{"formula": "Sr₃TiGe₂O₉", "sg": "No. 164", "case": "at 300 K", "xc": "r²SCAN", "κL [W/m-K]": 8.4, "isotopically pure lattice thermal conductivity [W/m-K]": 8.4, "polycrystalline lattice thermal conductivity (100 nm grain size) [W/m-K]": 6.5, "phonon thermal diffusivity Dph [mm²/s]": 2.9, "CV per unit volume [MJ/(m³ K)]": 2.89, "heat-capacity-weighted phonon–phonon linewidth in per cent of frequency": 2.5}
{"formula": "Sr₆Te₃Se₂S", "sg": "No. 12", "case": "at 600 K", "xc": "r²SCAN+rVV10", "lattice thermal conductivity along the a axis [W/m-K]": 2.8, "lattice contribution to the b-axis thermal conductivity [W/m-K]": 2.6, "κL,c [W/m-K]": 2.5}
{"formula": "Cd₅Te₄Se", "sg": "No. 156", "case": "at 300 K", "xc": "r²SCAN+rVV10", "κL [W/m-K]": 2.9, "isotopically pure lattice thermal conductivity [W/m-K]": 2.9, "polycrystalline lattice thermal conductivity (100 nm grain size) [W/m-K]": 1.7, "phonon thermal diffusivity Dph [mm²/s]": 2.4, "CV per unit volume [MJ/(m³ K)]": 1.21, "heat-capacity-weighted phonon–phonon linewidth in per cent of frequency": 3.2}
{"formula": "defect chalcopyrite ZnAl₂Te₄", "case": "at 600 K", "xc": "r²SCAN+rVV10", "lattice thermal conductivity along the a axis [W/m-K]": 2.9, "lattice contribution to the b-axis thermal conductivity [W/m-K]": 2.9, "κL,c [W/m-K]": 3.1}
{"formula": "GeSi₂As₃", "sg": "No. 12", "case": "at 300 K", "xc": "r²SCAN+rVV10", "lattice thermal conductivity along the a axis [W/m-K]": 6.3, "lattice contribution to the b-axis thermal conductivity [W/m-K]": 43, "κL,c [W/m-K]": 8.4}
{"formula": "Sr₄AlRuO₈", "sg": "No. 65", "case": "at 600 K", "xc": "r²SCAN", "lattice thermal conductivity along the a axis [W/m-K]": 3.6, "lattice contribution to the b-axis thermal conductivity [W/m-K]": 3.2, "κL,c [W/m-K]": 3.6}
{"formula": "LaCu₃S₃", "sg": "No. 148", "case": "at 300 K", "xc": "r²SCAN", "lattice thermal conductivity along the a axis [W/m-K]": 1.5, "lattice contribution to the b-axis thermal conductivity [W/m-K]": 1.5, "κL,c [W/m-K]": 1.2}
{"formula": "trippkeite CuAs₂O₄", "case": "at 300 K", "xc": "r²SCAN", "lattice thermal conductivity along the a axis [W/m-K]": 0.79, "lattice contribution to the b-axis thermal conductivity [W/m-K]": 0.79, "κL,c [W/m-K]": 4.8}